First-principles data

When SnSc4AsTe2 (P2/m) is calculated with HSE06 hybrid DFT, the volume of the unit cell is 192.9 Å³, the number of formula units Z is 1 and the volume per atom is 24.12 Å³.

We ran DFT-LDA on lonsdaleite (carbon) and found that its unit-cell volume is 22.10 Å³, its number of atoms in the cell is 4 and its volume per atom is 5.524 Å³.

When Al3FeLa3Si2 (P-62m) is calculated with r2SCAN meta-GGA, the unit cell volume is 194.9 Å³, the number of formula units Z is 1 and the volume per atom is 21.65 Å³.

When PuLiNa2Cl6 (R3) is calculated with r2SCAN+rVV10, the unit cell volume (hexagonal axes) is 740.4 Å³ and the number of atoms in the cell is 30.